Computed values

- ZrZnIn (Cmmm): DFT-r2SCAN rigidity modulus 61.0 GPa, Young's modulus (Y) 152 GPa, Poisson ratio 0.24, density 7.67 g/cm3, K 99.0 GPa, elastic anisotropy index Aᵁ 0.34
- Ba-Pt-Ag compound Ba2PtAg (Amm2): DFT-r2SCAN Fermi-level DOS including spin-orbit effects 0.60 per eV per atom
- magnesium cobalt vanadium oxide Mg2CoV2O8 (Cmce): r²SCAN+U E_hull 0.0 meV/atom, density 3.91 g/cm3
- RbGd2AgS4 (Cmcm), (110) surface: r²SCAN+rVV10 surface energy 0.7 J m-2
- ScFeRu (Imma): DFT-r2SCAN average Bader volume of Sc 11.0 Å3, average Bader volume of Fe 14.8 Å3, average Bader volume of Ru 21.0 Å3
- Cs2TeCl4I2 (I4/m): vdW-DF3-opt1 bulk modulus 16 GPa
- GaSiO3 (P4_32_12): DFT-r2SCAN magnetization M 0.0 μB/atom
- CuInP2Se6 (P-31c): DFT-HSE06 calculated monolayer bandgap E_g 1.63 eV
- Mg-Ni-Al compound MgNi2Al (P4/mmm), +2.25% uniaxial strain along [110]: AM05 lowest zone-center optical phonon frequency (negative if imaginary) 167.3 cm⁻¹
- thallium cerium tin sulfide Tl3Ce3SnS8 (R-3m): r²SCAN+rVV10 nearest-neighbour Sn–S distance 2.65 Å, nearest-neighbour Ce–S distance 2.82 Å, nearest-neighbour Tl–S distance 3.22 Å
- Zr-Ti-Rh compound Zr5TiRh6 (C2/m): DFT-r2SCAN CIELAB lightness 77, a* coordinate in CIELAB color space 0.00, b* value 6, C*_ab 6
- C4H5LiO2 (C2/c), n-type carriers: HSE06+SOC (remark: The electrons are so heavy that they may hop rather than move in bands, which the calculation assumes) absolute Seebeck coefficient S(T = 300 K) at doping level N = 1e+18 cm⁻³ -749 uV/K, absolute Seebeck coefficient S(T = 300 K) at doping level N = 1e+19 cm⁻³ -551 uV/K, absolute Seebeck coefficient S(T = 300 K) at doping level N = 1e+20 cm⁻³ -352 uV/K, absolute Seebeck coefficient S(T = 300 K) at doping level N = 1e+21 cm⁻³ -154 uV/K